Simulation summary

At the PBE+D3(BJ) level, Al1 B3 N4 [C2/m, #12] shows a unit-cell volume of 311.0 Å³ and a number of formula units Z of 4. At the DFT-r2SCAN level, Ag3TeS3 [P21/m] shows a unit cell volume (14 atoms) of 325.6 Å³. At the HSE12s level, Ag2 Au3 Cd3 [C2/m, #12] shows a cell volume V (Z = 2) of 298.5 Å³. At the AM05 level, Ag2 Mg1 Si1 Te4 [I4̄, #82] shows a cell volume V (Z = 2) of 491.3 Å³.